Calculated properties

With DFT-r2SCAN, we obtain for TiVC (R3m) a (ρλ)_ab of 10.27 10⁻¹⁶ Ω m² and a ρλ product along [001] of 7.566 10⁻¹⁶ Ω m².
Calculations on TaAl (P4/mmm) with optB88-vdW yield a (ρλ)_ab of 15.62 10⁻¹⁶ Ω m² and a ρλ product along [001] of 9.667 10⁻¹⁶ Ω m².
With DFT-PBEsol, we obtain for rock-salt NbC (No. 225) (under biaxial strain of -0.8% in the (001) plane) a (ρλ)_ab of 7.016 10⁻¹⁶ Ω m², a ρλ product along [001] of 7.129 10⁻¹⁶ Ω m², a total energy per atom referenced to zero strain of 3.432 meV per atom and a mean in-plane stress σ∥ (positive = tensile) of -6.433 GPa.
Calculations on ordered In0.5Al0.5P (No. 166) with DFT-PBEsol yield a (ρλ)_ab of 13.46 10⁻¹⁶ Ω m² and a ρλ product along [001] of 9.517 10⁻¹⁶ Ω m².
Calculations on sobolevskite (PdBi) (P63/mmc) (on the lattice of PdTe) with DFT-PBEsol yield a (ρλ)_ab of 9.204 10⁻¹⁶ Ω m² and a ρλ product along [001] of 10.84 10⁻¹⁶ Ω m².
Calculations on Mo3Ru2Al (No. 123) with DFT-PBEsol yield a (ρλ)_ab of 5.801 10⁻¹⁶ Ω m², a ρλ product along [001] of 22.69 10⁻¹⁶ Ω m², a Voigt-Reuss-Hill Poisson ratio ν_VRH of 0.293, an aggregate compressional wave velocity VP of 6.386 km/s, a transverse sound velocity vt of the polycrystalline aggregate of 3.455 km/s and a ΘD (elastic) of 470.6 K.
Calculations on δ-WN (lattice fixed to that of WC) with DFT-PBEsol yield a (ρλ)_ab of 5.879 10⁻¹⁶ Ω m² and a ρλ product along [001] of 4.836 10⁻¹⁶ Ω m².
With DFT-PBEsol, we obtain for β-Sn (I41/amd) (+4.5% biaxial strain in the (001) plane, other dimensions held) a (ρλ)_ab of 7.637 10⁻¹⁶ Ω m², a ρλ product along [001] of 9.418 10⁻¹⁶ Ω m², a total energy per atom referenced to zero strain of 39.30 meV per atom and a mean in-plane stress σ∥ (positive = tensile) of 4.627 GPa.
Calculations on Hf2CN (No. 123) with DFT-PBEsol yield a (ρλ)_ab of 11.45 10⁻¹⁶ Ω m² and a ρλ product along [001] of 10.45 10⁻¹⁶ Ω m².
With DFT-PBEsol, we obtain for TiPd2 (I4/mmm) a (ρλ)_ab of 8.890 10⁻¹⁶ Ω m² and a ρλ product along [001] of 22.52 10⁻¹⁶ Ω m².
With DFT-PBE, we obtain for alpha-Al ([001] axis strained uniaxially by +1%) a (ρλ)_ab of 5.112 10⁻¹⁶ Ω m², a ρλ product along [001] of 4.992 10⁻¹⁶ Ω m², a total energy per atom referenced to zero strain of 0.424 meV per atom and a uniaxial stress σ (positive in tension) of 0.829 GPa.
Calculations on Ta2AsP (P-6m2) with DFT-r2SCAN yield a (ρλ)_ab of 73.97 10⁻¹⁶ Ω m², a ρλ product along [001] of 38.17 10⁻¹⁶ Ω m², a Voigt-Reuss-Hill Poisson ratio ν_VRH of 0.239, an aggregate compressional wave velocity VP of 5.562 km/s, a transverse sound velocity vt of the polycrystalline aggregate of 3.255 km/s and a ΘD (elastic) of 421.7 K.
With DFT-r2SCAN, we obtain for TaMo (No. 129) a (ρλ)_ab of 7.002 10⁻¹⁶ Ω m² and a ρλ product along [001] of 8.334 10⁻¹⁶ Ω m².
Calculations on omega-phase Ti with DFT-PBEsol yield a (ρλ)_ab of 13.40 10⁻¹⁶ Ω m² and a ρλ product along [001] of 15.12 10⁻¹⁶ Ω m².
With optB86b-vdW, we obtain for hexagonal close-packed Os (under biaxial strain of -0.8% in the (0001) plane) a (ρλ)_ab of 6.283 10⁻¹⁶ Ω m², a ρλ product along [001] of 4.276 10⁻¹⁶ Ω m², a total energy per atom referenced to zero strain of 5.145 meV per atom and a mean in-plane stress σ∥ (positive = tensile) of -7.628 GPa.
Calculations on WVGe2Si2 (P4/mmm) with DFT-PBEsol yield a (ρλ)_ab of 16.35 10⁻¹⁶ Ω m², a ρλ product along [001] of 54.58 10⁻¹⁶ Ω m², a Voigt-Reuss-Hill Poisson ratio ν_VRH of 0.176, an aggregate compressional wave velocity VP of 6.685 km/s, a transverse sound velocity vt of the polycrystalline aggregate of 4.190 km/s and a ΘD (elastic) of 573.4 K.
Calculations on Y2C (No. 166) ([0001] axis strained uniaxially by -1.5%) with DFT-r2SCAN yield a (ρλ)_ab of 17.74 10⁻¹⁶ Ω m², a ρλ product along [001] of 48.05 10⁻¹⁶ Ω m², a total energy per atom referenced to zero strain of 1.785 meV per atom and a uniaxial stress σ (positive in tension) of -1.707 GPa.
Calculations on CuIr (No. 164) with DFT-r2SCAN yield a (ρλ)_ab of 6.257 10⁻¹⁶ Ω m² and a ρλ product along [001] of 7.901 10⁻¹⁶ Ω m².
With DFT-PBEsol, we obtain for WSi (No. 187) a (ρλ)_ab of 20.72 10⁻¹⁶ Ω m² and a ρλ product along [001] of 13.69 10⁻¹⁶ Ω m².
Calculations on Ta2Re3 (R-3m) with DFT-PBEsol yield a (ρλ)_ab of 8.136 10⁻¹⁶ Ω m², a ρλ product along [001] of 9.028 10⁻¹⁶ Ω m², a Voigt-Reuss-Hill Poisson ratio ν_VRH of 0.293, an aggregate compressional wave velocity VP of 5.148 km/s, a transverse sound velocity vt of the polycrystalline aggregate of 2.787 km/s and a ΘD (elastic) of 370.0 K.
Calculations on Rb (I4/mmm) with DFT-PBEsol yield a (ρλ)_ab of 24.79 10⁻¹⁶ Ω m², a ρλ product along [001] of 24.78 10⁻¹⁶ Ω m² and a ΔE vs. BCC of -0.68 meV per atom.
Calculations on TiNbB (P3m1) with DFT-r2SCAN yield a (ρλ)_ab of 10.75 10⁻¹⁶ Ω m², a ρλ product along [001] of 33.55 10⁻¹⁶ Ω m², a Voigt-Reuss-Hill Poisson ratio ν_VRH of 0.286, an aggregate compressional wave velocity VP of 6.338 km/s, a transverse sound velocity vt of the polycrystalline aggregate of 3.469 km/s and a ΘD (elastic) of 472.4 K.
Calculations on NbPt (No. 194) (lattice fixed to that of NbCu) with DFT-r2SCAN yield a (ρλ)_ab of 8.998 10⁻¹⁶ Ω m² and a ρλ product along [001] of 7.686 10⁻¹⁶ Ω m².
Calculations on HfRhCoAl (No. 99) with DFT-PBEsol yield a (ρλ)_ab of 10.73 10⁻¹⁶ Ω m², a ρλ product along [001] of 30.17 10⁻¹⁶ Ω m², a Voigt-Reuss-Hill Poisson ratio ν_VRH of 0.351, an aggregate compressional wave velocity VP of 5.064 km/s, a transverse sound velocity vt of the polycrystalline aggregate of 2.428 km/s and a ΘD (elastic) of 335.2 K.
Calculations on D022 TiAl3 ([001] axis strained uniaxially by +0.8%) with DFT-PBEsol yield a (ρλ)_ab of 13.90 10⁻¹⁶ Ω m², a ρλ product along [001] of 15.42 10⁻¹⁶ Ω m², a total energy per atom referenced to zero strain of 0.595 meV per atom and a uniaxial stress σ (positive in tension) of 1.732 GPa.
With DFT-PBEsol, we obtain for MoTaCN (No. 156) a (ρλ)_ab of 13.70 10⁻¹⁶ Ω m² and a ρλ product along [001] of 14.22 10⁻¹⁶ Ω m².
With DFT-PBEsol, we obtain for PdTe2 (No. 164) (+1.6% (0001) biaxial strain, out-of-plane dimension fixed) a (ρλ)_ab of 12.16 10⁻¹⁶ Ω m², a ρλ product along [001] of 15.31 10⁻¹⁶ Ω m², a total energy per atom referenced to zero strain of 6.680 meV per atom and a mean in-plane stress σ∥ (positive = tensile) of 2.687 GPa.
Calculations on TaVC2 (No. 187) (lattice fixed to that of TaNbC2) with DFT-r2SCAN yield a (ρλ)_ab of 12.23 10⁻¹⁶ Ω m² and a ρλ product along [001] of 6.228 10⁻¹⁶ Ω m².
Calculations on LuC2 (No. 139) (lattice fixed to that of YC2) with DFT-PBEsol yield a (ρλ)_ab of 11.58 10⁻¹⁶ Ω m² and a ρλ product along [001] of 8.112 10⁻¹⁶ Ω m².
With DFT-PBEsol, we obtain for γ-TiCu a (ρλ)_ab of 9.465 10⁻¹⁶ Ω m² and a ρλ product along [001] of 13.54 10⁻¹⁶ Ω m².
Calculations on AlWCO (No. 156) (lattice fixed to that of AlWCN) with DFT-r2SCAN yield a (ρλ)_ab of 11.05 10⁻¹⁶ Ω m² and a ρλ product along [001] of 34.12 10⁻¹⁶ Ω m².